DFT results

glassy IGTO (In:Ga:Sn = 43:39:18) | r²SCAN+rVV10 (remark: a learned potential made the glass) | mass per unit volume 6.256 g/cm3 | Young modulus 116.582 GPa | average cation coordination number 5.252 | bond length averaged over all bonds 2.049 Å | ΔEf -1.863 eV atom⁻¹